Simulation summary

Formula  Space group  System  Method  Remark  Result  expt.
CaBO3  P1  -  SCAN+rVV10  -  volume 11.8 Å³ per atom  -
HfPdFeGa  F4̄3m  -  hybrid DFT (HSE06)  not the ground state  theoretical band gap 0.00 eV  -
PbPdIrO₆  P3̄1c  -  DFT (r2SCAN)  -  energy above hull 51 meV/atom; cohesive energy 4.23 eV/atom; density 8.24 g/cm³; formation energy with spin-orbit coupling -0.753 eV/atom  -
Co₅Ni₄Ir  P1  -  DFT (r2SCAN)  -  magnetisation 1.36 T; spin polarisation at Fermi level -59 %  -
VMo₃Se₈  P6̄m2  -  PBEsol+U  -  static dielectric constant 17.4  -
RbLiZn₂O₃  P4₂/mnm  -  hybrid DFT (HSE06)  -  theoretical band gap 3.65 eV  -
TiMo3  P21/m  -  DFT (r2SCAN)  -  states at the Fermi level 0.58 per eV per atom  -
C₄H₆CuO₆  P2₁/c  -  hybrid DFT (HSE06)  -  sizes of the largest moments within atomic spheres (Cu) 0.77 μB  -
TiSe2  R3m  -  r²SCAN+D3(BJ)  -  density 5.174 g/cm³; mean distance to the nearest neighbour 2.565 Å; lattice constant a 3.480 Å; lattice constant c 18.89 Å; mean distance from the Ti site to its 6 nearest neighbours 2.566 Å  TiSe2 (hexagonal, P-3m1): density 5.26 g/cm³
RbLaW₂O₈  C2/m  T/K = 300  DFT (r2SCAN)  -  lattice thermal conductivity (a) 2.3 W/(m K); lattice thermal conductivity (b) 2.4 W/(m K); lattice thermal conductivity (c) 2.4 W/(m K)  -
Cd₂Pb₃S₃Se₂  Imm2  -  PET-OMAD-S (machine-learned potential)  -  formation energy -0.39 eV per atom  -
Zr8ZnC4  I4/m  -  DFT (r2SCAN)  -  interband ε2 (3 eV) 11; interband ε2 (5 eV) 9.9  -
Cs₂Li₄PSb  Pmm2  -  HSEsol+SOC  -  lowest optical phonon at the zone centre (negative if imaginary) 28.69 cm⁻¹  -
Ti2RhAl3  P63/mmc  -  DFT (r2SCAN)  -  reflectance (450 nm) 45 %; reflectance (550 nm) 56 %; reflectance (633 nm) 59 %; reflectance (650 nm) 59 %  -
Pd3CuAu2  Cmmm  -  DFT (r2SCAN)  -  states at the Fermi level per eV per atom of its element (Pd 4d) 0.60; states at the Fermi level per eV per atom of its element (Cu 3d) 0.19; states at the Fermi level per eV per atom of its element (Au 5d) 0.16  -
full-Heusler Ni₂MnGe  -  -  DFT (r2SCAN)  -  plasma frequency 6.16 eV; rms Fermi velocity 5.80 ×10⁵ m/s; resistivity times mean free path 8.17 ×10⁻¹⁶ Ω m²; spin polarisation of current 54 %  -
Rb₂KRhF₆  Fm3̄m  negative charge carriers (e⁻)  r²SCAN with spin–orbit coupling  -  highest power factor over relaxation time (300 K) 15 ×10¹⁰ W/(m K² s); highest power factor over relaxation time (600 K) 17 ×10¹⁰ W/(m K² s); highest power factor over relaxation time (900 K) 14 ×10¹⁰ W/(m K² s)  -
Eu₈In₃  P1̄  -  DFT (r2SCAN)  -  states at the Fermi level 0.68 per eV per atom  -
Sr2SmCu2TaO8  P4/mmm  -  DFT (r2SCAN)  -  elastic constant (C11) 365 GPa; elastic constant (C12) 113 GPa; elastic constant (C13) 72.6 GPa; elastic constant (C33) 193 GPa; elastic constant (C44) 54.2 GPa; elastic constant (C66) 99.6 GPa  -
CaNiGa₅  P4/mmm  -  DFT (r2SCAN)  -  interband ε2 (0.5 eV) 54; interband ε2 (0.75 eV) 41; interband ε2 (1 eV) 43; interband ε2 (1.25 eV) 44; interband ε2 (1.5 eV) 41; interband ε2 (2 eV) 29  -
Hf₂ZrNbN₄  Pmm2  neutral Nb-on-Hf antisite (site 2 of 2), supercell of 32 atoms  DFT (r2SCAN)  -  density of states within about 0.4 eV of the Fermi level 0.313 states/eV per atom  -
ZnCdHg₂SeTe₃  Pmm2  -  MACE-MPA-0 (machine-learned potential)  -  lowest optical phonon at the zone centre (negative if imaginary) 25.82 cm⁻¹  -
SrLuCuS₃  Cmcm  S vacancy defect, 8f site, fractional coordinates 0, 0.37, 0.56  DD-RSH-CAM  further charges may be stable  transition level above valence band (+2/+1) 1.47 eV; transition level below conduction band (+2/+1) 1.32 eV; transition level above valence band (+1/0) 1.88 eV; transition level below conduction band (+1/0) 0.91 eV  -
Be₂SnGeP₄  I4̄  negative charge carriers (e⁻)  HSE06 with spin–orbit coupling  -  highest power factor over relaxation time (300 K) 10 ×10¹⁰ W/(m K² s); highest power factor over relaxation time (600 K) 37 ×10¹⁰ W/(m K² s); highest power factor over relaxation time (900 K) 75 ×10¹⁰ W/(m K² s)  -
Al2HfO5  Cmcm  -  DFT (r2SCAN)  -  electron mass (along a) 0.65 m_e; electron mass (along c) 1.1 m_e; electron mass (along b) 1.9 m_e  -
C₁₆H₁₃ClN₂O₃  Cc  -  r²SCAN+rVV10  -  nearest neighbours (H–O) 0.97 Å; nearest neighbours (H–N) 1.05 Å; nearest neighbours (C–H) 1.08 Å; nearest neighbours (C–O) 1.25 Å; nearest neighbours (C–N) 1.29 Å; nearest neighbours (C–C) 1.36 Å  -
Sc₆RhSn₂  P6̄2m  -  DFT (r2SCAN)  -  mean field temperature 311 K; Curie Weiss temperature 311 K; magnon bandwidth 242 meV  -
melt-quenched amorphous Al₀.₄₂₈₆O₀.₄₂₈₆N₀.₁₄₂₉  -  Al-site Au, mean value for the sites sampled  hybrid DFT (HSE06)  this method failed its lab check in oxides; a learned potential made the glass; only 1 of 6 sites gave a value  effective correlation energy U (charge 0) 1.04 eV  -
CaAu₉Al₂  I4₁/amd  -  DFT (r2SCAN)  -  states at the Fermi level per eV per atom of its element (Ca 3d) 0.39; states at the Fermi level per eV per atom of its element (Au 5d) 0.096; states at the Fermi level per eV per atom of its element (Al 3p) 0.49  -
Ba9Nb2O(CN2)N8  P-1  -  r²SCAN+rVV10  -  bulk modulus 64 GPa  -
TiSi contact to Si(110), with P segregation  -  -  DFT (r2SCAN)  -  interface energy 1.20 J/m²  -
C22H18Cl4O4  C2/m  -  r²SCAN+rVV10 shifted to the HSE06 gap  -  electronic permittivity 6.64; birefringence at long wavelengths 1.270; birefringence at 589 nm 2.881; onset of direct absorption at 1 per μm 0.72 eV; theoretical onset above band gap 0.01 eV; onset of direct absorption at 10 per μm 0.72 eV  -